Simulation summary

compound, symmetry, method, remark, result
tetragonal Tl₅In₂GaSe₈, P4̄2m, r2SCAN+rVV10, -, conventional cell volume (Z = 1) 440.0 Å³
tetragonal NbNi, P4/mmm, r2SCAN-L, -, volume of the unit cell (2 atoms) 28.41 Å³
rhombohedral NaBe₄As₃, R3̄m, r2SCAN, -, "unit cell volume (hexagonal axes, 24 atoms) 384.2 Å³; volume per atom 16.01 Å³"
monoclinic Rb₃ScCr₂S₆, C2/m, r2SCAN, -, unit cell volume (24 atoms) 540.2 Å³
orthorhombic Y(OH)S, Pnma, r2SCAN, -, unit cell volume 221.8 Å³; number of atoms in the cell 16
Hg2Zn5S4Se3, R3m, r2SCAN, -, unit-cell volume (hexagonal axes) 951.9 Å³; number of atoms in the cell 42
monoclinic ordered Sb₂Se₀.₅Te₂.₅, C2/m, PET-OMat-S (machine-learned potential), doubtful: it relaxed to a cell whose proportions differ from the given one's by over 8%, volume of the unit cell 701.3 Å³; number of atoms in the cell 20
Na2Li2V4Se5S3, Cm, PBEsol, -, unit cell volume 527.2 Å³; number of atoms in the cell 32; volume per atom 16.48 Å³
monoclinic ZrSnS₄, Cm, rVV10, -, cell volume 282.5 Å³; number of atoms in the cell 12
tetragonal ordered Cd₀.₄Mg₀.₆O, I4̄m2, PBE, -, volume of the unit cell 284.8 Å³; number of atoms in the cell 20
trigonal NiPtBi₂, P3̄m1, r2SCAN, -, unit-cell volume (4 atoms) 84.57 Å³; volume per atom 21.14 Å³
tetragonal BaNa₂Y, P4/mmm, r2SCAN, -, cell volume 163.5 Å³; number of atoms in the cell 4; volume per atom 40.87 Å³
trigonal Nb₃Co₂NiSi₃, P3m1, LDA, -, conventional cell volume (9 atoms) 129.9 Å³
monoclinic MgSc₃CrZr₃N₈, P2/m, r2SCAN, -, cell volume V (Z = 1) 179.8 Å³
trigonal BaCu₂Se₂, P3̄m1, HSE06, -, conventional cell volume (5 atoms) 115.7 Å³; volume per atom 23.14 Å³
Cs2TeBr4I2, I4/mmm, HSE06, -, volume of the unit cell (18 atoms) 761.0 Å³
rhombohedral BaSrNI, R3m, PBE, -, "cell volume V (hexagonal axes, 12 atoms) 359.9 Å³; volume per atom 30.00 Å³"
orthorhombic RbZnI₃, Cmc2₁, r2SCAN+rVV10, -, volume of the unit cell 815.0 Å³; number of formula units Z 4; volume per atom 40.75 Å³
hexagonal CaMgIn, P6̄2m, PBEsol, -, unit cell volume (Z = 3) 240.1 Å³
triclinic In₄N₂PAs, P1, PBEsol, -, cell volume (8 atoms) 165.6 Å³
orthorhombic SrO₃, Aea2, MACE-MPA-0+D3(BJ) (machine-learned potential), doubtful: it relaxed to a cell whose proportions differ from the given one's by over 8%, unit cell volume (16 atoms) 231.2 Å³; volume per atom 14.45 Å³
trigonal Ta₂NbV₂N₅, P3m1, TM, -, unit-cell volume (10 atoms) 99.72 Å³
ZrSn3O8, I-42m, PBEsol, -, unit cell volume 273.7 Å³; number of formula units Z 2; volume per atom 11.40 Å³
trigonal Sc₂Zn₂O₅, P3̄m1, r2SCAN+D3(BJ)-ATM, -, conventional cell volume 101.8 Å³; number of formula units Z 1